Calculated properties

r2SCAN run on LaPt (Cmcm) finished: mean linear thermal expansivity at 100 K = 10.4 ppm/K, mean linear thermal expansivity at 200 K = 11.5 ppm/K, mean linear thermal expansivity at 300 K = 11.8 ppm/K, mean linear thermal expansivity at 400 K = 11.9 ppm/K, mean linear thermal expansivity at 500 K = 12.0 ppm/K, mean linear thermal expansivity at 700 K = 12.1 ppm/K
HSE06 run on GaSiSe (R-3m) finished: computed Eg^dir = 1.56 eV
r2SCAN+rVV10 run on BaSc2Se4 (Pnma) finished: number of electrons in occupied 5p states per Ba atom = 6.0, VBM-referenced center of mass of the occupied Ba 5p partial DOS = -12.56 eV, number of electrons in occupied 3d states per Sc atom = 1.6, number of electrons in occupied 4p states per Se atom = 4.9, VBM-referenced center of mass of the occupied Se 4p partial DOS = -2.15 eV
r2SCAN run on AlAu2InSr (P4/nmm) finished: Sr 4d projected DOS at the Fermi level (states/eV per Sr atom) = 0.55, Au 5d projected DOS at the Fermi level (states/eV per Au atom) = 0.088, In 5s projected DOS at the Fermi level (states/eV per In atom) = 0.045, In 5p projected DOS at the Fermi level (states/eV per In atom) = 0.50, Al 3p projected DOS at the Fermi level (states/eV per Al atom) = 0.59
r2SCAN run on CeZn5 (P6/mmm) finished: closest Zn–Zn contact distance = 2.61 Å, nearest-neighbour Ce–Zn distance = 3.10 Å
r2SCAN+U run on BCu2FeO5 (P1) finished: computed Eg^dir = 1.33 eV
r2SCAN+rVV10 run on InSn2Sb3 (I4/mmm), 119Sn Mössbauer spectrum finished: isomer shift at Sn nuclei (CaSnO3 or SnO2 standard) = 2.49 mm/s, quadrupolar splitting for Sn = 0.04 mm/s
r2SCAN run on Ga6Ru (Cmcm) finished: optical reflectivity R at 450 nm = 60 %, optical reflectivity R at 550 nm = 62 %, optical reflectivity R at 633 nm = 64 %, optical reflectivity R at 650 nm = 64 %
r2SCAN+rVV10 run on CaHgNaSb (F-43m) finished: slope of Eg versus pressure = -13.7 meV/GPa, computed change in band gap per unit volumetric strain = 0.49 eV, computed slope of the minimum direct gap vs. ln(V/V0) = 0.49 eV, modulus of hydrostatic compression = 36.1 GPa
r2SCAN run on CoLa8NiPt2 (P2/m) finished: principal EFG component Vzz at the Co site = 5.02 ×10²¹ V/m², Co-site field-gradient asymmetry parameter = 0.77, magnitude of e²qQ/h at the Co site = 50.9 MHz, highest Co NQR frequency = 10.2 MHz, principal EFG component Vzz at the Ni site = 4.36 ×10²¹ V/m², Ni-site field-gradient asymmetry parameter = 0.69
r2SCAN run on MgPtSbO6 (P-31c) finished: total magnetic moment per atom = 0.11 μB per atom
HSEsol run on AuCuMnPt (Pmmm), on the lattice of MnIrPtAu finished: DOS within ~0.4 eV of EF = 0.205 states/eV per atom, maximum site-projected spin moment = 4.454 μ_B
r2SCAN run on La4NNi2 (C2/m) finished: mean ε2 over 800–2500 nm (interband only, no Drude term) = 36
r2SCAN run on Ag2SnZn (P4/mmm) finished: ρλ figure of merit along the worst transport axis = 9.94 ×10⁻¹⁶ Ω m²
r2SCAN run on Co2Fe3Y (P6/mmm) finished: principal EFG component Vzz at the Y site = 7.01 ×10²¹ V/m², Y-site field-gradient asymmetry parameter = 0.00, principal EFG component Vzz at the Fe site = 6.09 ×10²¹ V/m², Fe-site field-gradient asymmetry parameter = 0.90, principal EFG component Vzz at the Co site = -9.26 ×10²¹ V/m², Co-site field-gradient asymmetry parameter = 0.00
HSE06 run on Ca6K2O15Si4 (P2/c), V_Si center, site 4g at 0.22 0.21 0.24 finished: (+/0) CTL above the VBM = 1.71 eV, (+/0) CTL below the CBM = 4.95 eV, (0/2-) CTL above the VBM = 2.91 eV, (0/2-) CTL below the CBM = 3.75 eV, (2-/4-) CTL above the VBM = 3.51 eV, (2-/4-) CTL below the CBM = 3.14 eV
r2SCAN with HSE06 band edges run on zircon-type AsO4Y, Cl_O center (remark: further charges may be stable) finished: no-phonon line energy for hole trapping by the defect in charge state -1 = 3.50 eV, relaxation energy E_rel (hole capture, initial charge -1) = 1.28 eV, average phonon energy ⟨ħω⟩ for hole trapping at a defect of charge -1 = 60 meV, lower limit on the Huang–Rhys factor for hole capture by a center of charge -1 = 21.3, classical barrier for nonradiative hole capture in charge state -1 = 0.96 eV, PL peak position for radiative hole capture by the -1 charge state = 2.21 eV
r2SCAN run on As3Ge2Mg2P (C2) finished: elastic modulus c44 = 37.6 GPa, elastic modulus c55 = 26.0 GPa, elastic modulus c66 = 42.3 GPa, elastic modulus c15 = -16.5 GPa, elastic modulus c25 = 2.5 GPa, elastic modulus c35 = 8.0 GPa
HSE06 run on chalcopyrite Ga2AsP (I-42d) finished: high-frequency dielectric constant = 9.79, refraction index = 3.13, birefringence magnitude = 0.000, reflectivity below the band gap = 0.266, electronic part of the polarisability (αel) = 15.3 Å³ per formula unit
HSE06 run on Cl2GaInSe2 (P21) finished: computed Eg^dir = 3.41 eV, crystal density = 3.68 g cm⁻³, energy relative to competing phases = 11 meV per atom
r2SCAN shifted to the HSE06 gap run on ClH2LaO2 (Pnma) finished: refractive index na at 589 nm = 1.82, refractive index for 589 nm light polarised parallel to the b-axis = 1.83, index of refraction along c at a wavelength of 589 nm = 1.81
LDA run on CrB-type ScSi (Cmcm) finished: DOS within ~0.2 eV of EF = 0.550 states/eV per atom, mean Fermi speed = 4.076 10⁵ m/s
r2SCAN run on foordite (Nb2O6Sn) finished: crystal density = 5.67 g cm⁻³, energy relative to competing phases = -31 meV per atom, atomisation energy per atom = 6.25 eV per atom
r2SCAN run on α-Na3O4P (P-421c) finished: computed E_gap = 5.08 eV
r2SCAN run on BaMgO2 (P3121), at 300 K finished: lattice heat conductivity = 4.3 W/m-K, phonon thermal conductivity of the isotopically pure crystal = 4.3 W/m-K, lattice thermal conductivity κL for 100 nm grains = 2.6 W/m-K, thermal diffusivity of the lattice = 2.1 mm²/s, isochoric heat capacity per unit volume = 2.01 MJ/(m³ K), heat-capacity-weighted anharmonic linewidth-to-frequency ratio in percent = 2.3
r2SCAN run on Mg3RhGa3 (C2/m) finished: elastic modulus c44 = 31.0 GPa, elastic modulus c55 = 47.8 GPa, elastic modulus c66 = 32.2 GPa, elastic modulus c15 = -0.4 GPa, elastic modulus c25 = 8.0 GPa, elastic modulus c35 = -0.6 GPa
r2SCAN run on CuRhScSi2 (I-4m2) finished: incompressibility = 151 GPa
r2SCAN+SOC run on RbNpO4 (P21/c) finished: hole-band spin splitting = 0.00 meV, VB spin-splitting coefficient α = 0.00 eV Å, spin splitting ΔCB = 0.00 meV, conduction-band spin-splitting constant α = 0.00 eV Å
LDA run on AgCNS (R3m), +1% uniaxial strain along [1-100] finished: E_strained − E_unstrained = 0.047 meV per atom, stress along the uniaxial loading direction (positive for tension) = 0.116 GPa
r2SCAN+U run on Ni2FeO2(BO3) (Pbam) finished: number of electrons in occupied 3d states per Ni atom = 8.2, VBM-referenced center of mass of the occupied Ni 3d partial DOS = -2.93 eV, number of electrons in occupied 3d states per Fe atom = 5.6, VBM-referenced center of mass of the occupied Fe 3d partial DOS = -6.16 eV, number of electrons in occupied 2p states per B atom = 1.0, VBM-referenced center of mass of the occupied B 2p partial DOS = -5.79 eV
r2SCAN+rVV10 with HSE06 band edges run on film of face-centered cubic Al (111) on orthorhombic SnWO4 (010) (remark: this method failed a lab check: a barrier's change between two metals on one substrate) finished: electron barrier height = 0.229 eV, hole barrier height = 1.55 eV
r2SCAN+rVV10 run on orthorhombic GeSe (100) on top of monoclinic BaTi2O5 (10-1) finished: ideal work of separation = 0.860 J/m2, shortest film–substrate distance = 1.88 Å, interface dipole potential step ΔV = 1.33 eV